Calculated properties

When Hf2Fe6B [Fm-3m] is calculated with PBEsol+DMFT, the electronic specific heat coefficient is 116.64 mJ/(mol K²).
We ran PBEsol+DMFT on CoPt2PdGe4 [Pm] and found that its electronic specific heat coefficient is 7.360 mJ/(mol K²).
We ran PBEsol+DMFT on VSTe [P3m1] and found that its electronic specific heat coefficient is 26.157 mJ/(mol K²).
As measured, NbTe2 (C2/m) has a Sommerfeld coefficient of 3 mJ/(mol K²). We ran PBEsol+DMFT on niobium ditelluride (NbTe2) [Cm] and found that its electronic specific heat coefficient is 8.613 mJ/(mol K²).
We ran PBEsol+DMFT on ZrCo4P2(001) surface [P42/mnm] (5.2-Å-thick slab) and found that its electronic specific heat coefficient is 50.792 mJ/(mol K²).
When ScPdSn2 [P4/nmm] is calculated with PBEsol+DMFT, the electronic specific heat coefficient is 4.856 mJ/(mol K²).
We ran PBEsol+DMFT on Hf4Fe3Pt [Pmmm] and found that its electronic specific heat coefficient is 36.656 mJ/(mol K²).
When Zr2Ti2C3 [C2/m] is calculated with PBEsol+DMFT, the electronic specific heat coefficient is 7.322 mJ/(mol K²).
We ran PBEsol+DMFT on Ti3WAlCo [Amm2] and found that its electronic specific heat coefficient is 11.394 mJ/(mol K²).
When Cu2TiP2 [P-3m1] is calculated with PBEsol+DMFT, the electronic specific heat coefficient is 2.965 mJ/(mol K²).
When Na2VS2F [C2/m] (at 8 GPa) is calculated with PBEsol+DMFT, the electronic specific heat coefficient is 5.718 mJ/(mol K²).
We ran PBEsol+DMFT on Ti3Au [P4/mmm] and found that its electronic specific heat coefficient is 13.892 mJ/(mol K²).
We ran PBEsol+DMFT on TiHg [Pmma] and found that its electronic specific heat coefficient is 9.438 mJ/(mol K²).
We ran PBEsol+DMFT on TiAl3-type VPt3 and found that its electronic specific heat coefficient is 15.612 mJ/(mol K²).
When PdGaO2(11-20) surface [R-3m] (8.8-Å-thick slab) is calculated with PBEsol+DMFT, the electronic specific heat coefficient is 6.392 mJ/(mol K²).
When VSn4 [I-42m] is calculated with PBEsol+DMFT, the electronic specific heat coefficient is 15.575 mJ/(mol K²).